Calculations on orthorhombic lanthanum gallium oxide with r2SCAN+D4 yield a cell volume (20 atoms) of 234.6 Å³ and a volume per atom of 11.73 Å³.
With r2SCAN+D3(BJ), we obtain for Hg₂SeTe [P3m1] a volume of the conventional unit cell of 128.6 Å³, a number of atoms in the cell of 4 and a volume per atom of 32.14 Å³.
With GGA-PBEsol, we obtain for BrCl₃Cs₄ [Im3̄m] a unit cell volume (16 atoms) of 559.5 Å³.
With r2SCAN+rVV10, we obtain for B4N2AsP [Pm] a conventional cell volume (8 atoms) of 72.40 Å³.
Calculations on AuCu3-type ThSn3 [Pm-3m] with r²SCAN yield a conventional cell volume (4 atoms) of 106.8 Å³.
Calculations on CrMo₄Si₃ [I4/mcm] with r²SCAN yield a unit cell volume of 442.9 Å³ and a number of atoms in the cell of 32.
Calculations on AlCu₄Ti [Cmmm] with EAM (force field) yield a volume of the unit cell (12 atoms) of 166.3 Å³ and a volume per atom of 13.86 Å³.
Calculations on O₃RhY [Pnma] with r²SCAN yield a volume of the conventional unit cell of 228.2 Å³ and a number of atoms in the cell of 20.